DFT results

[r2SCAN meta-GGA] La2PdAuGe2 (lanthanum palladium gold germanide) (P-6m2) (remark: metallic, and in good metals electrons carry most of the heat): ratio of bulk modulus to shear modulus = 2.44, vl = 4.04 km s⁻¹, vt = 2.08 km s⁻¹, Debye sound velocity vD = 2.33 km s⁻¹, Debye temperature θD = 241 K, minimum lattice thermal conductivity κ_min = 0.55 W/(m K)
[r2SCAN meta-GGA] Yb-Ga compound YbGa2 (P6/mmm) (remark: metallic, and in good metals electrons carry most of the heat): ratio of bulk modulus to shear modulus = 1.42, vl = 3.53 km s⁻¹, vt = 2.13 km s⁻¹, Debye sound velocity vD = 2.35 km s⁻¹, Debye temperature θD = 256 K, minimum lattice thermal conductivity κ_min = 0.58 W/(m K)
[r2SCAN meta-GGA] SrMg7Al5 (Imm2) (remark: metallic, and in good metals electrons carry most of the heat): ratio of bulk modulus to shear modulus = 1.58, vl = 6.28 km s⁻¹, vt = 3.68 km s⁻¹, Debye sound velocity vD = 4.08 km s⁻¹, Debye temperature θD = 437 K, minimum lattice thermal conductivity κ_min = 0.99 W/(m K)
[r2SCAN meta-GGA] Tl3B3S10 (P-1): ratio of bulk modulus to shear modulus = 2.10, vl = 2.83 km s⁻¹, vt = 1.53 km s⁻¹, Debye sound velocity vD = 1.70 km s⁻¹, Debye temperature θD = 180 K, minimum lattice thermal conductivity κ_min = 0.41 W/(m K)